First-principles data

Formula	Space group	Case	Theory	Remark	Result	lab value
K2ZnF4	I4/mmm	holes	r²SCAN with spin–orbit coupling	-	Seebeck coefficient at 900 K (doping 1e+18 per cm³) 765 μV/K; Seebeck coefficient at 900 K (doping 1e+19 per cm³) 567 μV/K; Seebeck coefficient at 900 K (doping 1e+20 per cm³) 372 μV/K; Seebeck coefficient at 900 K (doping 1e+21 per cm³) 201 μV/K	-
Bi3 Co1	P21/c, no. 14	-	r²SCAN+rVV10	-	states at the Fermi level 0.45 per eV per atom	-
Ag1 Ba1 Mg2 Zn1	I4mm, no. 107	-	DFT (PBEsol)	-	formation energy -0.18 eV per atom	-
CH4CsN3	Pnma	-	r²SCAN+rVV10	-	bulk modulus 28 GPa	-
Se10 Ta4 W1	Cm, no. 8	-	HSE06 hybrid DFT	-	calculated band gap 0.00 eV	-
Ge1 Pd5 Sb1	P4/mmm, no. 123	-	r2SCAN meta-GGA	-	colour CIELAB (L*) 79; colour CIELAB (a*) 0.00; colour CIELAB (b*) 1; colour CIELAB (C*) 1	-
CaTa2O6 (calcium metatantalate)	Pnma, no. 62	-	r2SCAN meta-GGA	-	highest phonon frequency 906 cm-1; mean phonon frequency 366 cm-1; Debye temperature of the mean phonon frequency 703 K; widest phonon gap 45 cm-1; zero point energy 68.2 meV/atom; isochoric specific heat at 298 K 0.342 J/(g K)	-
Ag1 Al1 Se4 Zn2	I-42m, no. 121	-	r2SCAN meta-GGA	-	electron density of states mass 0.15 m_e; effective density of conduction states at 300 K 1.4e+18 per cm³; distance to the next conduction band 1.34 eV; hole mass 0.93 m_e; hole density of states mass 1.2 m_e; effective density of valence states at 300 K 3.1e+19 per cm³	-
Al1 Ge2 La1 Zn1	P3m1, no. 156	-	r2SCAN meta-GGA	-	absorption of a small sphere in water (400 to 700 nm) 9.7 μm²/μm³; absorption of a small sphere in water (700 to 1350 nm) 3.6 μm²/μm³	-
Al8 Mn4 Y1	I4/mmm, no. 139	-	r2SCAN meta-GGA	With all its spins parallel, the crystal lies 20 meV per spin above this order in r2SCAN, which is far less than in the model. So its spins don't follow the model, and none of these values can be relied on	mean field temperature 1030 K; Curie Weiss temperature -838 K; magnon bandwidth 325 meV; fastest magnon speed 110 km/s	Curie-Weiss temperature 5 K (ThMn12 type)
ordered Zr2Ge0.5Si0.5	P4/mcc, no. 124	-	HSE12s	-	density of states within about 0.4 eV of the Fermi level 0.415 states/eV per atom	-
Bi1 O8 P2 Y1	I-4m2, no. 119	-	r2SCAN meta-GGA	-	electronic permittivity 3.51; ionic permittivity 10.9; refractive index 1.87; birefringence 0.117; reflectance below the gap 0.093; electronic polarisability 16.4 Å³ per formula unit	-